{"compound": "Sc2PbC", "space_group": "P63/mmc", "method": "r2SCAN meta-GGA", "volumetric mass density [g/cm3]": 6.83, "energy relative to competing phases [meV/atom]": -70, "crystal binding energy relative to isolated atoms [eV per atom]": 5.37, "N(EF) [per eV per atom]": 0.51}
{"compound": "D022 TiAl₃", "method": "r2SCAN meta-GGA", "lowest zone-center optical phonon frequency (negative if imaginary) [cm-1]": 206.2}
{"compound": "Be4 Cr1 Fe1", "space_group": "F-43m, no. 216", "system": "treated as non-magnetic", "method": "r2SCAN meta-GGA", "volumetric mass density [g/cm3]": 4.76, "crystal binding energy relative to isolated atoms [eV per atom]": 3.95, "N(EF) [per eV per atom]": 0.72}
{"compound": "Na2GeS3", "space_group": "Cc", "method": "r2SCAN+rVV10", "volumetric mass density [g/cm3]": 2.64, "energy relative to competing phases [meV/atom]": 26, "crystal binding energy relative to isolated atoms [eV per atom]": 3.57, "measured": "Na2GeS3 (monoclinic, P21/c): density 2.51 g/cm³"}